Calculated properties

Within r2SCAN, cubic MgSeO3·3H2O in P2_13, cubic is found to have a bulk modulus B_0 of 42 GPa. tetragonal SrCu3O4 in P4/mmm, tetragonal was studied in MACE-MPA-0 (machine-learned potential), where its bulk modulus B_0 equals 77 GPa. Within r2SCAN, tetragonal LaRu2In2B in P4/mmm, tetragonal is found to have a bulk modulus B_0 of 131 GPa. Within r2SCAN, La2MgGa6 in P-3m1 is found to have a bulk modulus B_0 of 68 GPa. Within r2SCAN, rhombohedral Sc4RhPd2Ag in R-3m, rhombohedral is found to have a bulk modulus B_0 of 116 GPa. hexagonal ordered HfAs0.5P0.5 in P6_3/mmc, hexagonal was studied in PET-MAD-S 1.6 (machine-learned potential), where its bulk modulus B_0 equals 139 GPa. BiIrS in P213 was studied in r2SCAN, where its bulk modulus B_0 equals 137 GPa. orthorhombic Ir3PtCu2B3 in Amm2, orthorhombic was studied in r2SCAN, where its bulk modulus B_0 equals 256 GPa. Within r2SCAN, Mn2Ir in P4/mmm is found to have a bulk modulus B_0 of 139 GPa. Within r2SCAN, monoclinic Ba2CuF7 in C2/c, monoclinic is found to have a bulk modulus B_0 of 50 GPa. Within PBEsol, Ni3ZnAlGe5 in Immm is found to have a bulk modulus B_0 of 123 GPa. PbSi4O9 in C2 was studied in HSE06, where its bulk modulus B_0 equals 145 GPa.